Task: estimate the HSE06 result for a lithium–lithium defect pair (Li_Ga–Liᵢ) in β-Ga₂O₃ [C2/m, monoclinic].
Answer: charge-state transition level (+/0) referenced to the VBM 0.99 eV, charge-state transition level (+/0) under the CBM 3.20 eV, charge-state transition level (0/-) referenced to the VBM 1.01 eV and charge-state transition level (0/-) under the CBM 3.17 eV